Calculated properties

| crystal | space group | system | theory | site-averaged isomer shift δ_IS (rel. to Ru metal) [mm/s] |
|---|---|---|---|---|
| PuRuSb | P6̄2m | Ru-99 Moessbauer spectrometry | DFT (r2SCAN) | -0.34 |